DFT results

At the SCAN+rVV10 level, triclinic Al4TeSeS2Br4 in #1 shows a unit cell volume (12 atoms) of 341.0 Å³ and a volume per atom of 28.42 Å³.

At the DFT-r2SCAN level, Ba$_{3}$Sr$_{3}$Sn$_{2}$O$_{2}$ in R-3m shows a unit cell volume (hexagonal axes, 30 atoms) of 899.3 Å³ and a volume per atom of 29.98 Å³.

At the r2SCAN+rVV10 level, LiTl$_{2}$InCl$_{6}$ in I4/m shows a unit cell volume of 497.4 Å³ and a number of atoms in the cell of 20.

At the DFT (LDA) level, CdI2-type GeI$_{2}$ shows a unit cell volume (Z = 1) of 99.11 Å³.

At the MACE-MPA-0 (machine-learned potential) level, LiNiGa2 in Fm-3m shows a unit cell volume (16 atoms) of 206.4 Å³.

According to DFT-HSE06, AgLiCdSiSe2S2 in P1 has a unit cell volume (Z = 1) of 184.4 Å³.

At the rev-vdW-DF2 level, Lu$_{2}$SnN in R-3m shows a unit cell volume (hexagonal axes) of 228.2 Å³, a number of atoms in the cell of 12 and a volume per atom of 19.02 Å³.

According to DFT-r2SCAN, V$_{16}$CSe$_{15}$ in Fmm2 has a unit cell volume (Z = 4) of 2269 Å³.

At the DFT-r2SCAN level, spinel ZnAl$_{2}$S$_{4}$ shows a unit cell volume of 1005 Å³ and a number of atoms in the cell of 56.

At the PET-OMat-S (machine-learned potential) level, SrCaMg$_{4}$ in P6$_{3}$mc shows a unit cell volume of 356.3 Å³ and a number of formula units Z of 2.

According to DFT-r2SCAN, Nb2Co3NiSi6 in R3m has a unit cell volume (hexagonal axes, Z = 3) of 497.6 Å³.

At the DFT-PBE level, Cs$_{2}$FeO$_{2}$F in C222$_{1}$ shows a unit cell volume (24 atoms) of 607.4 Å³ and a volume per atom of 25.31 Å³.

According to DFT-r2SCAN, NiGeSe in P2$_{1}$/c has a unit cell volume of 200.3 Å³ and a number of atoms in the cell of 12.

According to r2SCAN+rVV10, RbWO3 in Pm-3m has a unit cell volume (Z = 1) of 62.00 Å³.

According to HSE03, Y$_{2}$PdAg in P4/mmm has a unit cell volume of 91.59 Å³ and a number of formula units Z of 1.

At the DFT-r2SCAN level, Sc$_{3}$RuN in Pm-3m shows a unit cell volume (Z = 1) of 81.30 Å³.